Ta<sub>3</sub>IrNi<sub>2</sub> (No. 123) | SOGGA | unit-cell volume 86.48 Å³ | number of formula units Z 1
MgY<sub>2</sub>O<sub>4</sub> (No. 63) | DFT-PBEsol | unit cell volume (Z = 4) 364.1 Å³ | volume per atom 13.00 Å³